DFT results

Compound  Space group  Method  Result
C₂₂H₂₆O₆S  No. 38  r2SCAN+rVV10  number of 3p electrons per sulfur atom in filled states 1.7; mean energy of the filled sulfur 3p states measured from the valence band edge -6.79 eV
Cs₂CeS₂Cl₂  No. 139  r2SCAN+rVV10  number of 5p electrons per cesium atom in filled states 6.0; mean energy of the filled cesium 5p states measured from the valence band edge -7.88 eV; number of 5d electrons per cerium atom in filled states 2.1; number of 4f electrons per cerium atom in filled states 1.0; mean energy of the filled cerium 4f states measured from the valence band edge -1.40 eV; number of 3p electrons per sulfur atom in filled states 4.6